Computed values

Q: What does DFT (r2SCAN) give for Sc2Co5SnB2 (P4/mbm)?
A: The bulk modulus K is 178 GPa.

Task: estimate the r²SCAN+rVV10 result for a (001)-oriented surface of V2O3(SO4)2 (C2).
Answer: surface semilocal IP 9.66 eV and surface χ (semilocal DFT) 8.11 eV

Q: What does hybrid DFT (HSE06) give for Ra2LaWO6 (R-3m)?
A: The highest W on-site moment magnitude within atom-centered spheres is 0.41 Bohr magnetons.

Q: What does HSE06+D3 give for Y2TeS2 (Immm)?
A: The magnetic moment is 0.0 μ_B/atom.